Compound; Symmetry; Case; Method; Remark; Energy of cleavage [J m-2]
GeSSe; Pmm2, orthorhombic; 2D sheet, 3 ML; rVV10; -; 0.37
SnHf₂S₆; P3̄1m, trigonal; 2D sheet, 2 ML; HSE06+D3; -; 0.23
ZrIn₂Se₃; P2₁/m, monoclinic; 2D sheet, 1-layer; rVV10; -; 0.53
NbSe₂Cl₂; P1̄, triclinic; 2D sheet, 2 ML; HSE06+D3; -; 0.21
Mo₂Ti₂NbS₁₀; Cm, monoclinic; 2D sheet, 1-layer; r2SCAN+D3(BJ); -; 0.46
Sn₂Ge₂S₃Se₅; Pm, monoclinic; 2D sheet, 2 ML; rVV10; -; 0.39
CeH₂P₂O₆; P3̄m1, trigonal; 2D sheet, 3 ML; r2SCAN+D4; -; 0.25
BiSbSeTe₂; Cm, monoclinic; 2D sheet, 1-layer; MACE-MPA-0+D3(BJ) (machine-learned potential); -; 0.44
TaW2S4Se2; Cm; sheet, 1 layer; r2SCAN+D3(BJ); -; 0.48
SnSi4C3Ge2; Imm2; sheet, 2 layers; rev-vdW-DF2; doubtful: two programs disagree under rev-vdW-DF2; 0.29
HgPtCl6; C2/m; sheet, 1 layer; PET-OMat-S+D3(BJ) (machine-learned potential); -; 0.25
CuS₂C₂O₆F₆; P1̄, triclinic; 2D sheet, 1-layer; r2SCAN+D4; -; 0.13